First-principles data

r²SCAN predicts that Ba4 Cu5 Li1 O14 Y2 in Fmm2 has a saturation magnetization of 0.001 T and a P(E_F) of -5 %.